Within r2SCAN meta-GGA, α-Sr2GeN2 is found to have a D_calc of 4.91 g/cc, an energy above the lowest-energy combination of other phases of -12 meV per atom, a cohesive energy of 4.23 eV per atom and a D(E_F) of 0.03 per eV per atom.

melt-quenched amorphous As–Te–S (50 at.% As, 7 at.% Te and 43 at.% S) was studied in a learned potential, where its mass density ρ_m equals 3.531 g/cc, its number density equals 35.34 atoms/nm³ and its MCN equals 2.517.

Lu2Cu6ScIn3O12 (No. 162) was studied in r²SCAN+U, where its D_calc equals 6.58 g/cc and its energy above the lowest-energy combination of other phases equals 17 meV per atom.

Within r2SCAN meta-GGA, amorphous Mg45Fe36Zr19 (remark: a learned potential made the glass; the alloy has partly unmixed) is found to have a material density of 4.31 g/cc.

Zr2TaW3C3 (No. 123) was studied in r2SCAN meta-GGA, where its D_calc equals 12.81 g/cc, its cohesive energy equals 7.86 eV per atom and its D(E_F) equals 0.548 per eV per atom.

LiHg2Ni4AlO8 (No. 10) was studied in r²SCAN+U, where its D_calc equals 7.87 g/cc and its energy above the lowest-energy combination of other phases equals 78 meV per atom.

Within r2SCAN meta-GGA, amorphous Co55P18Ga17B10 (remark: a learned potential made the glass) is found to have a material density of 7.578 g/cc, an average coordination number Z of 11.145, an average distance between bonded atoms of 2.461 Å and an E_form of -0.146 eV per atom.

Experiment gives In (I4/mmm) a density of 7.3 g/cm³ (face-centred tetragonal, 293 K). face-centered tetragonal indium metal was studied in r2SCAN meta-GGA, where its D_calc equals 7.276 g/cc.

amorphous Al68Mg32 oxynitride with 17% N was studied in r²SCAN+rVV10 (remark: a learned potential made the glass), where its material density equals 2.97 g/cc.

Within r2SCAN meta-GGA, Ti4Ga2GeC (No. 187) ((2,2) superlattice) is found to have a D_calc of 5.714 g/cc, a mean nearest-neighbour distance of 2.510 Å, an a of 3.024 Å, a unit-cell parameter c of 30.49 Å, an average distance from C to its 6 nearest neighbors of 2.097 Å and an average distance from Ge to its 6 nearest neighbors of 2.748 Å.

Within r²SCAN+rVV10, melt-quenched amorphous Sn0.53Zn0.4Ge0.07Ox (remark: a learned potential made the glass) is found to have a material density of 6.159 g/cc, a Young's modulus E of 111.657 GPa, a mean cationic coordination number ⟨CN⟩ of 5.178, an average distance between bonded atoms of 2.027 Å and an E_form of -1.695 eV per atom.

NaZn2AlS4 (No. 121) was studied in r2SCAN meta-GGA, where its D_calc equals 3.05 g/cc, its energy above the lowest-energy combination of other phases equals 51 meV per atom and its cohesive energy equals 3.57 eV per atom.